With r2SCAN+rVV10, we obtain for the hexagonal TaSi<sub>2</sub>(10-10)/monoclinic HfSe<sub>3</sub>(001) interface a shortest distance across of 2.61 Å and an interface dipole of -1.24 eV. With r2SCAN+rVV10, we obtain for Cmcm ZrSi2(010) on Fm-3m Rb2PbCl6(100) a shortest distance across of 2.42 Å. With r2SCAN+rVV10, we obtain for the fcc Au(111)/zinc-blende ZnTe(111)A interface, fit 4 a shortest distance across of 2.72 Å and an interface dipole of 0.918 eV. With r2SCAN+rVV10, we obtain for the fcc Pd(100)/1:2 ordered perovskite Ba<sub>3</sub>MgNb<sub>2</sub>O<sub>9</sub>(01-11) interface a shortest distance across of 2.14 Å and an interface dipole of 0.68 eV. With r2SCAN+rVV10, we obtain for the tetragonal Ti<sub>5</sub>Si<sub>4</sub>(100)/zinc-blende AlSb(110) interface a shortest distance across of 2.50 Å and an interface dipole of -0.85 eV. Calculations on the hexagonal Ti<sub>2</sub>AlC(0001)/zinc-blende ZnTe(110) interface with r2SCAN+rVV10 yield a shortest distance across of 2.63 Å and an interface dipole of 0.72 eV. With r2SCAN+rVV10, we obtain for Fm-3m BaO(100) on Fd-3m Si(100) a shortest distance across of 1.76 Å and an interface dipole of -4.10 eV. Calculations on the orthorhombic Fe<sub>3</sub>Al<sub>2</sub>Si<sub>4</sub>(001)/tetragonal LuVO<sub>4</sub>(100) interface with r2SCAN+rVV10 yield a shortest distance across of 1.77 Å and an interface dipole of -0.79 eV. With r2SCAN+rVV10, we obtain for the hexagonal Ti(10-11)/orthorhombic Bi<sub>2</sub>TeO<sub>5</sub>(100) interface a shortest distance across of 1.91 Å and an interface dipole of 1.08 eV. With r2SCAN+rVV10, we obtain for the cubic RuAl(100)/orthorhombic perovskite NaMgF<sub>3</sub>(001) interface a shortest distance across of 2.16 Å and an interface dipole of 0.63 eV. With r2SCAN+rVV10, we obtain for Imma Zn2SnO4(001) [spinel (100)] on Pnma MoO3(100) a shortest distance across of 2.07 Å. With r2SCAN+rVV10, we obtain for the hexagonal C(0001)/cubic CuCl(110) interface a shortest distance across of 3.27 Å and an interface dipole of -0.07 eV.